DFT results

[derived from HSE06, and from the study of doping limits (r²SCAN+rVV10, against HSE06's band edges)] GeSe2Sr in Pmc21: energy span from the hole-doping limit to the electron-doping limit = 1.43 eV
[DFT-LDA] CsCl-type RuSi in Pm-3m: B_0 = 289 GPa
[r²SCAN] In2TiO5 in Pnma, (100) surface, ending in O over In, O, O and InTi, from the bulk band edges: surface ionization energy = 7.28 eV
[r²SCAN+rVV10] C13H14ClN5 in P-1: electric field gradient V_zz at Cl = 34.8 ×10²¹ V/m², EFG asymmetry parameter η at the Cl site = 0.10, magnitude of the Cl quadrupole coupling constant = 68.7 MHz, highest Cl NQR frequency = 34.4 MHz
[r²SCAN] CaGd2O4 in Pnma, at 300 K: phonon frequency below which 50% of the heat is carried = 66 1/cm, phonon frequency below which 90% of the heat is carried = 184 1/cm
[HSE06 + SOC] Ca4Bi2O in I4/mmm, electrons: S (300 K, doping 1e+18 cm⁻³) = -335 uV/K, S (300 K, doping 1e+19 cm⁻³) = -154 uV/K, S (300 K, doping 1e+20 cm⁻³) = -49 uV/K
[GW (G0W0 from r²SCAN)] AlN in Fm-3m: theoretical VBM–CBM gap = 6.89 eV [experimental value: AlN (hexagonal): band gap 6.2 eV (300 K, direct)]
[r²SCAN] GaPt2Si2 in P63/mmc: optical absorption per unit volume of a small spherical particle in water between 400 and 700 nm = 17 μm²/μm³, optical absorption per unit volume of a small spherical particle in water between 700 and 1350 nm = 6.5 μm²/μm³